First-principles data

compound, space group, theory, remark, result
Mn7(PO4)6, P-1, r²SCAN+U, -, volume per atom 11.6 Å³/atom
Y5Si2As2, Cmce, r2SCAN meta-GGA, -, number of 4d electrons per yttrium atom in filled states 2.1; barycentre of the filled part of the Y 4d band referenced to the Fermi energy -2.55 eV; number of 3p electrons per silicon atom in filled states 3.1; barycentre of the filled part of the Si 3p band referenced to the Fermi energy -2.54 eV; number of 4s electrons per arsenic atom in filled states 1.5; barycentre of the filled part of the As 4s band referenced to the Fermi energy -11.23 eV
Ag3Cu2Zr, Imm2, MS-PBEl, doubtful: it includes the strain energy of another functional's geometry, enthalpy of formation -0.05 eV/atom
In2Ag2TeSe3, C2, r2SCAN meta-GGA, -, one-dimensional √⟨u²⟩ for Se at 0 K 4.8 pm; one-dimensional √⟨u²⟩ for Se at 300 K 14.2 pm; one-dimensional √⟨u²⟩ for Ag at 0 K 5.7 pm; one-dimensional √⟨u²⟩ for Ag at 300 K 20.3 pm; one-dimensional √⟨u²⟩ for In at 0 K 4.4 pm; one-dimensional √⟨u²⟩ for In at 300 K 13.6 pm